Computed values

Cu2HgS2Se2Sn in C2; PBEsol; unit cell volume (Z = 2): 359.0 Å³